Simulation summary

Crystal	Symmetry	Functional	Result
orthorhombic WPtSi	Cmcm	DFT (r2SCAN)	unit-cell volume 178.4 Å³; number of atoms in the cell 12
orthorhombic TaCo2B3	Pnma	DFT (r2SCAN)	unit-cell volume (Z = 4) 212.2 Å³
TlBa2InO5	Ima2	DFT (r2SCAN)	cell volume V 622.8 Å³; number of atoms in the cell 36
orthorhombic FeCoNi6B4	Amm2	DFT (PBEsol)	unit cell volume 203.8 Å³; number of atoms in the cell 24